With r²SCAN, we obtain for Sb2O5 (space group C2/c) a m*_DOS (electrons) of 0.26 m₀, an effective density of states for electrons at T = 300 K of 3.3e+18 cm⁻³, a CB1–CB2 separation of 3.57 eV, an effective mass of holes of 3.8 m₀, a m*_DOS,h of 6.0 m₀ and a Nv at 300 K of 3.7e+20 cm⁻³.
With r²SCAN, we obtain for Ag4O2N2S (space group Pna21, No. 33) a m*_DOS (electrons) of 0.56 m₀, an effective density of states for electrons at T = 300 K of 1.1e+19 cm⁻³, a CB1–CB2 separation of 0.76 eV, an effective mass of holes of 1.1 m₀, a m*_DOS,h of 1.1 m₀ and a Nv at 300 K of 3e+19 cm⁻³.
Calculations on CsCr3S5 (space group C2/m) with r²SCAN yield a m*_DOS (electrons) of 2.8 m₀, an effective density of states for electrons at T = 300 K of 1.2e+20 cm⁻³, an energy of the next same-spin conduction band above the lowest conduction band of 0.13 eV, an energy of the opposite-spin conduction band minimum above the CBM of 0.06 eV, an effective mass of holes of 3.1 m₀ and a m*_DOS,h of 3.9 m₀.
With r2SCAN+rVV10, we obtain for C10H5F4MnO2 (space group P-1, No. 2) a m*_DOS (electrons) of 6.8 m₀, an effective density of states for electrons at T = 300 K of 4.4e+20 cm⁻³, a CB1–CB2 separation of 0.01 eV, an effective mass of holes of 24 m₀, a m*_DOS,h of 17 m₀ and a Nv at 300 K of 1.8e+21 cm⁻³.
Calculations on C10H10N4O2S2 (space group P-1) with r2SCAN+rVV10 yield a m*_DOS (electrons) of 5.4 m₀, an effective density of states for electrons at T = 300 K of 3.1e+20 cm⁻³, a CB1–CB2 separation of 0.03 eV, an effective mass of holes of 5.6 m₀, a m*_DOS,h of 5.7 m₀ and a Nv at 300 K of 3.4e+20 cm⁻³.
With r²SCAN, we obtain for RbLuZnO3 (space group Cmcm, No. 63) a m*_DOS (electrons) of 0.38 m₀, an effective density of states for electrons at T = 300 K of 6e+18 cm⁻³, a CB1–CB2 separation of 1.95 eV, an effective mass of holes of 5.3 m₀, a m*_DOS,h of 13 m₀ and a Nv at 300 K of 1.1e+21 cm⁻³.
Calculations on La4Cu3MoO12 (space group P21/m) with r²SCAN yield a m*_DOS (electrons) of 4.9 m₀, an effective density of states for electrons at T = 300 K of 2.8e+20 cm⁻³, an energy of the next same-spin conduction band above the lowest conduction band of 0.16 eV, an effective mass of holes of 11 m₀, a m*_DOS,h of 6.8 m₀ and a Nv at 300 K of 4.4e+20 cm⁻³.
With r2SCAN+rVV10, we obtain for RbK2AsCl6 (space group R3, No. 146) a m*_DOS (electrons) of 4.5 m₀, an effective density of states for electrons at T = 300 K of 2.4e+20 cm⁻³, a CB1–CB2 separation of 0.07 eV, an effective mass of holes of 6.4 m₀, a m*_DOS,h of 5.8 m₀ and a Nv at 300 K of 3.5e+20 cm⁻³.
Calculations on Rb2W2O7 (space group P21/c, No. 14) with r²SCAN yield a m*_DOS (electrons) of 3.6 m₀, an effective density of states for electrons at T = 300 K of 1.7e+20 cm⁻³, a CB1–CB2 separation of 0.00 eV, an effective mass of holes of 2.7 m₀, a m*_DOS,h of 7.7 m₀ and a Nv at 300 K of 5.4e+20 cm⁻³.
With r²SCAN, we obtain for Li2LaPuO2Se2 (space group P4mm, No. 99) a m*_DOS (electrons) of 5.7 m₀, an effective density of states for electrons at T = 300 K of 3.4e+20 cm⁻³, an energy of the next same-spin conduction band above the lowest conduction band of 0.25 eV, an energy of the opposite-spin conduction band minimum above the CBM of 1.08 eV, an effective mass of holes of 14 m₀ and a m*_DOS,h of 9.9 m₀.
Calculations on Sr4CuZnW2O12 (space group P4/m, No. 83) with r²SCAN yield a m*_DOS (electrons) of 2.0 m₀, an effective density of states for electrons at T = 300 K of 7.2e+19 cm⁻³, an energy of the next same-spin conduction band above the lowest conduction band of 1.89 eV, an effective mass of holes of 1.3 m₀, a m*_DOS,h of 2.6 m₀ and a Nv at 300 K of 1e+20 cm⁻³.
Calculations on Pd(NH3)4Cl2·4NH3 (space group P21/c) with r2SCAN+rVV10 yield a m*_DOS (electrons) of 11 m₀, an effective density of states for electrons at T = 300 K of 9.1e+20 cm⁻³, a CB1–CB2 separation of 0.00 eV, a m*_DOS,h of 22 m₀, a Nv at 300 K of 2.7e+21 cm⁻³ and a valence-band separation Ev1 − Ev2 of 0.00 eV.
Calculations on Zr6CBr12 (space group R-3, No. 148) with r2SCAN+rVV10 yield a m*_DOS (electrons) of 5.0 m₀, an effective density of states for electrons at T = 300 K of 2.8e+20 cm⁻³, a CB1–CB2 separation of 0.05 eV, an effective mass of holes of 2.4 m₀, a m*_DOS,h of 6.8 m₀ and a Nv at 300 K of 4.5e+20 cm⁻³.
Calculations on RbBa2V2F11 (space group I4/mmm, No. 139) with r2SCAN+U yield a m*_DOS (electrons) of 15 m₀, an effective density of states for electrons at T = 300 K of 1.5e+21 cm⁻³, an energy of the next same-spin conduction band above the lowest conduction band of 1.23 eV, a m*_DOS,h of 49 m₀, a Nv at 300 K of 8.7e+21 cm⁻³ and an energy offset ΔE to the next same-spin valence band of 0.00 eV.
With r²SCAN, we obtain for Ca2InSbO6 (space group P21/c, No. 14) a m*_DOS (electrons) of 0.42 m₀, an effective density of states for electrons at T = 300 K of 6.8e+18 cm⁻³, a CB1–CB2 separation of 2.31 eV, an effective mass of holes of 5.5 m₀, a m*_DOS,h of 7.5 m₀ and a Nv at 300 K of 5.2e+20 cm⁻³.
With r²SCAN, we obtain for rynersonite (CaTa2O6) a m*_DOS (electrons) of 2.0 m₀, an effective density of states for electrons at T = 300 K of 7.2e+19 cm⁻³, a CB1–CB2 separation of 0.07 eV, an effective mass of holes of 6.5 m₀, a m*_DOS,h of 9.4 m₀ and a Nv at 300 K of 7.2e+20 cm⁻³.
With r²SCAN, we obtain for CaZnF4 (space group Cmc21, No. 36) a m*_DOS (electrons) of 0.58 m₀, an effective density of states for electrons at T = 300 K of 1.1e+19 cm⁻³, a CB1–CB2 separation of 2.63 eV, an effective mass of holes of 3.3 m₀, a m*_DOS,h of 11 m₀ and a Nv at 300 K of 9.1e+20 cm⁻³.
With r²SCAN, we obtain for ordered Mg0.75Cd0.25O (space group Cmmm, No. 65) a m*_DOS (electrons) of 0.31 m₀, an effective density of states for electrons at T = 300 K of 4.4e+18 cm⁻³, a CB1–CB2 separation of 3.80 eV, an effective mass of holes of 1.3 m₀, a m*_DOS,h of 5.0 m₀ and a Nv at 300 K of 2.8e+20 cm⁻³.
Calculations on RbCdAsO4 (space group P21/m, No. 11) with r²SCAN yield a m*_DOS (electrons) of 0.43 m₀, an effective density of states for electrons at T = 300 K of 7.2e+18 cm⁻³, a CB1–CB2 separation of 2.78 eV, an effective mass of holes of 11 m₀, a m*_DOS,h of 13 m₀ and a Nv at 300 K of 1.2e+21 cm⁻³.
With r²SCAN, we obtain for NaCuHfSe3 (space group Pnma, No. 62) a m*_DOS (electrons) of 1.5 m₀, an effective density of states for electrons at T = 300 K of 4.6e+19 cm⁻³, a CB1–CB2 separation of 0.00 eV, an effective mass of holes of 0.86 m₀, a m*_DOS,h of 2.1 m₀ and a Nv at 300 K of 7.9e+19 cm⁻³.
Calculations on CuIn2PSe2 (space group I-4m2) with r2SCAN+rVV10 yield a m*_DOS (electrons) of 0.034 m₀, an effective density of states for electrons at T = 300 K of 1.6e+17 cm⁻³, a CB1–CB2 separation of 1.61 eV, an effective mass of holes of 0.85 m₀, a m*_DOS,h of 1.8 m₀ and a Nv at 300 K of 5.9e+19 cm⁻³.
With r2SCAN+rVV10, we obtain for Cs2PtCl4F2 (space group I4/mmm) a m*_DOS (electrons) of 2.4 m₀, an effective density of states for electrons at T = 300 K of 9.4e+19 cm⁻³, a CB1–CB2 separation of 0.90 eV, an effective mass of holes of 3.0 m₀, a m*_DOS,h of 5.9 m₀ and a Nv at 300 K of 3.6e+20 cm⁻³.
Calculations on MnTi2O5 (space group Cmcm, No. 63) with r2SCAN+U yield a m*_DOS (electrons) of 5.0 m₀, an effective density of states for electrons at T = 300 K of 2.8e+20 cm⁻³, an energy of the next same-spin conduction band above the lowest conduction band of 0.00 eV, an effective mass of holes of 32 m₀, a m*_DOS,h of 23 m₀ and a Nv at 300 K of 2.7e+21 cm⁻³.
Calculations on Rb2NaTlCl6 (space group P21/c) with r2SCAN+rVV10 yield a m*_DOS (electrons) of 0.72 m₀, an effective density of states for electrons at T = 300 K of 1.5e+19 cm⁻³, a CB1–CB2 separation of 0.53 eV, an effective mass of holes of 6.7 m₀, a m*_DOS,h of 10 m₀ and a Nv at 300 K of 8.5e+20 cm⁻³.
Calculations on MgTiRhIn (space group F-43m, No. 216) with r²SCAN yield a m*_DOS (electrons) of 2.7 m₀, an effective density of states for electrons at T = 300 K of 1.1e+20 cm⁻³, a CB1–CB2 separation of 0.52 eV, an effective mass of holes of 1.2 m₀, a m*_DOS,h of 6.7 m₀ and a Nv at 300 K of 4.4e+20 cm⁻³.